formula & space group & system & functional & remark & formation energy for E$_{F}$ in the middle of the band gap [eV] \\
\hline
TlAlGeS$_{3}$ & P2$_{1}$/m, monoclinic & substitutional F on the S site (FS), 2e (0.59, 0.25, 0.91), under optimal growth conditions for forming this defect & r2SCAN with HSE06 band edges & - & 1.42 \\
La2MgTiO6 & P21/c & Mg vacancy, in the growth that favours it most & r2SCAN with HSE06 band edges & - & 0.99 \\
stannite copper zinc tin sulfide & - & interstitial H (H$_{\mathrm{i}}$), under the most favorable growth conditions for the defect & r2SCAN with HSE06 band edges & further charges may be stable & 1.52 \\
Ge$_{4}$Se$_{9}$ & Pca2$_{1}$, orthorhombic & substitutional Cl on the Se site (ClSe), Wyckoff site 4a, (x, y, z) = (0.15, 0.34, 0.48), atomic chemical potentials minimizing the defect formation energy & r2SCAN+rVV10 with HSE06 band edges & - & 1.28 \\
wurtzite zinc(II) sulfide & - & S vacancy (VS), under the most favorable growth conditions for the defect & r2SCAN with HSE06 band edges & further charges may be stable & 2.08 \\
Ba$_{2}$MgGa$_{2}$P$_{4}$ & C2/m, monoclinic & antisite Ba on the Mg sublattice (BaMg), under the most favorable growth conditions for the defect & r2SCAN with HSE06 band edges & further charges may be stable & 0.87 \\
Na$_{6}$MgS$_{4}$ & P6$_{3}$mc, hexagonal & Na vacancy (VNa), growth environment most conducive to this defect, lattice site 6c (0.47, 0.53, 0.33) & r2SCAN with HSE06 band edges & further charges may be stable & 0.28 \\
Ba$_{2}$MgC$_{6}$O$_{6}$N$_{6}$ & R$\bar{3}$, rhombohedral & substitutional K on the Ba site (KBa), equilibrated with the crystal's decomposition phases & r2SCAN with HSE06 band edges & further charges may be stable & 0.82 \\
Ra$_{2}$B$_{5}$O$_{9}$I & Pnn2, orthorhombic & O self-interstitial (O$_{\mathrm{i}}$), under the most favorable growth conditions for the defect & r2SCAN with HSE06 band edges & further charges may be stable & 2.10 \\
ordered AgGaSe$_{0.5}$S$_{1.5}$ & C2, monoclinic & Se vacancy (VSe), under the most favorable growth conditions for the defect & r2SCAN with HSE06 band edges & - & 1.81 \\
CaAgP & P$\bar{6}$2m, hexagonal & substitutional C on the P site (CP), Wyckoff site 1a, (x, y, z) = (0, 0, 0), atomic chemical potentials minimizing the defect formation energy & r2SCAN with HSE06 band edges & - & 3.36 \\
Ti3Sn7O20 & Cmmm & Ho on Sn's site, site 2c at 0.5 0 0.5, in the growth that favours it most & r2SCAN with HSE06 band edges & further charges may be stable & 0.97 \\
gahnite (zinc aluminate) & - & O vacancy (VO), under the most favorable growth conditions for the defect & r2SCAN with HSE06 band edges & further charges may be stable & 2.36 \\
BaMgAsF & P4/nmm & F on As's site, in the growth that favours it most & r2SCAN with HSE06 band edges & further charges may be stable & 1.33 \\
Cs2Ni3S4 & P63/mmc & Cl on S's site, site 4e at 0 0 0.15, in the growth that favours it most & r2SCAN+rVV10 with HSE06 band edges & further charges may be stable & 1.98 \\
YSc$_{3}$O$_{6}$ & P2$_{1}$/m, monoclinic & Sc vacancy (VSc), 2e (0.45, 0.25, 0.33), under optimal growth conditions for forming this defect & r2SCAN with HSE06 band edges & further charges may be stable & 1.76 \\
Ba$_{3}$Al(BO$_{3}$)$_{3}$ & R$\bar{3}$, rhombohedral & substitutional F on the O site (FO), 18f site at (0.02, 0.26, 0.19), most favorable growth conditions for the defect & r2SCAN with HSE06 band edges & - & 0.76 \\
ordered In$_{0.25}$Al$_{0.75}$N & Cm, monoclinic & antisite Al on the In sublattice (AlIn), equilibrated with the crystal's decomposition phases & r2SCAN with HSE06 band edges & Its formation energy is below zero at every Fermi level, so either the crystal takes up this defect in bulk, or a competing phase that would limit it isn't listed & -0.70 \\
Zr$_{3}$O$_{3}$N$_{2}$ & Cm, monoclinic & O vacancy (VO), Wyckoff site 2a, (x, y, z) = (0.9, 0, 0.55), atomic chemical potentials minimizing the defect formation energy & r2SCAN with HSE06 band edges & further charges may be stable & 1.05 \\
MgAgSb (magnesium silver antimonide) & I$\bar{4}$c2, tetragonal & antisite Mg on the Ag sublattice (MgAg), Wyckoff site 4a, (x, y, z) = (0, 0, 0.25), atomic chemical potentials minimizing the defect formation energy & r2SCAN with HSE06 band edges & further charges may be stable & 0.41 \\
chalcopyrite GaAs$_{0.5}$P$_{0.5}$ & - & antisite As on the Ga sublattice (AsGa), under the most favorable growth conditions for the defect & r2SCAN with HSE06 band edges & - & 1.78 \\
Ca$_{2}$Al$_{2}$Sn$_{2}$O$_{9}$ & Pbcn, orthorhombic & substitutional Sm on the Ca site (SmCa), under the most favorable growth conditions for the defect & r2SCAN with HSE06 band edges & further charges may be stable & -0.74 \\
Cu2InBSe4 & I-4 & N on Se's site, in the growth that favours it most & r2SCAN with HSE06 band edges & - & 3.22 \\
HfSe$_{3}$ (hafnium triselenide) & P2$_{1}$/m, monoclinic & substitutional Cl on the Se site (ClSe), 2e (0.74, 0.25, 0.45), under optimal growth conditions for forming this defect & r2SCAN+rVV10 with HSE06 band edges & further charges may be stable & 0.66 \\
RbLiHfS$_{3}$ & Cmcm, orthorhombic & interstitial H (H$_{\mathrm{i}}$), under the most favorable growth conditions for the defect & r2SCAN with HSE06 band edges & - & 1.15 \\
monoclinic Ba$_{2}$BiTaO$_{6}$ & - & Bi vacancy (VBi), under the most favorable growth conditions for the defect & r2SCAN with HSE06 band edges & The perfect crystal gains by a distortion that a defect or a carrier set off in another calculation, so it is probably unstable at 0 K, and these numbers are for the undistorted form & -1.90 \\
sulvanite-type copper vanadium telluride & P$\bar{4}$3m, cubic & interstitial H (H$_{\mathrm{i}}$), under the most favorable growth conditions for the defect & r2SCAN+rVV10 with HSE06 band edges & - & 1.84 \\
PbIBr (lead bromoiodide) & Pnma, orthorhombic & Br vacancy (VBr), under the most favorable growth conditions for the defect & r2SCAN+rVV10 with HSE06 band edges & further charges may be stable & 0.14 \\
La$_{3}$AgO$_{6}$ & P2/m, monoclinic & substitutional Mg on the La site (MgLa), chemical potentials from equilibrium with the decomposition products, lattice site 2n (0.39, 0.5, 0.23) & r2SCAN with HSE06 band edges & - & 2.25 \\
Bi$_{2}$AsS$_{2}$ & C2/m, monoclinic & interstitial H (H$_{\mathrm{i}}$), under the most favorable growth conditions for the defect & r2SCAN+rVV10 with HSE06 band edges & - & 1.16 \\
2H-carborundum & - & C self-interstitial (C$_{\mathrm{i}}$), under the most favorable growth conditions for the defect & r2SCAN with HSE06 band edges & - & 6.34 \\
Y$_{4}$GeTe$_{4}$ & C2/m, monoclinic & Ge vacancy (VGe), under the most favorable growth conditions for the defect & r2SCAN+rVV10 with HSE06 band edges & further charges may be stable & 2.05 \\